Calculated properties

Crystal, Symmetry, Functional, Result
RbKMg2Sb2, P4mm, DFT-PBEsol, cell volume V 194.3 Å³; number of formula units Z 1; volume per atom 32.38 Å³
monoclinic B10C4Sc5, P2/m, DFT-r2SCAN, conventional cell volume 183.3 Å³; number of formula units Z 1
orthorhombic HfSi4TiW2, Pmm2, DFT-r2SCAN, unit-cell volume 124.2 Å³; number of formula units Z 1
tetragonal InRu2Ta, P4/mmm, DFT-r2SCAN, unit cell volume 63.52 Å³; number of formula units Z 1
NaRhO2, R-3m, SevenNet-l3i5 (machine-learned potential), unit-cell volume (hexagonal axes) 135.2 Å³; number of formula units Z 3
orthorhombic MoNbO5, Amm2, PET-OMat-S (machine-learned potential), unit cell volume (14 atoms) 197.3 Å³; volume per atom 14.09 Å³
Sr3Sc2Ag2O5Se2, I4/mmm, r2SCAN+D3(BJ), conventional cell volume 470.5 Å³; number of formula units Z 2; volume per atom 16.80 Å³
orthorhombic Se10Ta3V, Amm2, DFT-r2SCAN, unit cell volume (Z = 2) 898.1 Å³; volume per atom 32.07 Å³